DFT results

Ca3AlN3 (P21/c)
functional: r2SCAN meta-GGA
total magnetic moment: 0.00 μB per formula unit

orthorhombic perovskite RhSmO3
functional: GGA-PBEsol
remark: other calculations of this phase find no net moment
total spin moment: 5.0 μB/formula unit

GdRuC (gadolinium ruthenium carbide) (No. 187)
functional: r2SCAN meta-GGA
total magnetic moment: 7.51 μB per formula unit

Zn3Tl2SeS4 (No. 160)
functional: r²SCAN+rVV10
total magnetic moment: 0.00 μB per formula unit

Sc2Tc3Si (P63/mmc)
functional: r2SCAN meta-GGA
magnetic moment: 0.00 μB/formula unit

KNb3Mo2O14 (potassium niobium molybdenum oxide) (No. 166)
functional: HSE06 hybrid DFT
total spin moment: 0.00 μB per formula unit

CsLiNpO3 (cesium lithium neptunium oxide) (No. 63)
functional: r2SCAN meta-GGA
magnetic moment: 3.0 μB per formula unit

LuNbO3 (lutetium niobium oxide) (No. 46)
functional: r²SCAN+rVV10
magnetic moment: 0.00 μB/formula unit

Ca2AlCrO5 (calcium aluminum chromium oxide) (No. 46)
functional: r2SCAN meta-GGA
total spin moment: 0.00 μB per formula unit

intermetallic NiPd2Cu (No. 166)
functional: r2SCAN meta-GGA
magnetic moment: 1.33 μB per formula unit

Nb2Ti2Mg5C3O6 (No. 164)
functional: r²SCANh
total spin moment: 0.00 μB per formula unit

Sr2RuSnO6 (strontium ruthenium tin oxide) (No. 123)
functional: r2SCAN meta-GGA
remark: another spin order may be lower
net magnetic moment per formula unit: 2.03 μB

ZrRu3B (zirconium ruthenium boride) (No. 221)
functional: r2SCAN meta-GGA
net magnetic moment per formula unit: 0.00 μB

K2Nb3Br9 (potassium niobium bromide) (No. 12)
functional: HSEsol
total spin moment: 0.00 μB per formula unit

InNaPo2 (No. 122)
functional: r²SCAN+rVV10
net magnetic moment per formula unit: 0.00 μB

HfMnO2Br2 (No. 25)
functional: rev-vdW-DF2
total magnetic moment: 0.00 μB per formula unit

Ca2V3O8 (calcium vanadium oxide) (No. 12)
functional: r²SCAN+U
total magnetic moment per formula unit: 3.00 μB

intermetallic Hf4Fe3Rh (No. 47)
functional: PBEsol+SOC
remark: other calculations of this phase find no net moment
magnetic moment: 0.78 μB/formula unit

intermetallic Co3Zn (No. 187)
functional: r2SCAN meta-GGA
remark: another spin order may be lower
total spin moment per formula unit: 5.22 μB

Cd3MnMg4S4Te4 (No. 8)
functional: r2SCAN meta-GGA
remark: another spin order may be lower
magnetic moment: 5.00 μB/formula unit

Zr3N4 (R-3m)
functional: r2SCAN meta-GGA
net moment: 0.00 μB/formula unit

LaFe4Sb12 (Im-3)
functional: PBE+U
remark: in its own antiferromagnetic order
total spin moment: 0.00 μB per formula unit

Mg32MnPt16Sn15 (Fmm2)
functional: GGA-PBEsol
remark: the magnetic order is undecided
total spin moment: 4.35 μB per formula unit

ZnFe2Se4 (Fd-3m)
functional: GGA-PBE
remark: another spin order may be lower
total spin moment per formula unit: 2.00 μB